First-principles data

We ran DFT-HSE06 on tetragonal CuAuPt4Co2 (P4mm, no. 99) and found that its total magnetic moment is 5.55 μB per formula unit.
We ran DFT-r2SCAN on Zn8PdSc15O32 (C2/m) (remark: the magnetic order is undecided) and found that its net magnetisation per formula unit is 1.00 μB.
When monoclinic Fe5CrC3 (P2/m, no. 10) is calculated with DFT-PBEsol, the magnetic moment per formula unit is 8.23 μB.
We ran DFT-r2SCAN on tetragonal IrBaAsH (P4/nmm, no. 129) and found that its net magnetisation per formula unit is 0.00 μB.